Computed values

monoclinic CaY₂C₆ [#12] (compare: mixture) was studied in PBE against the same mixture, where its energy in PBE above the mixture of its competing phases equals 86 meV per atom.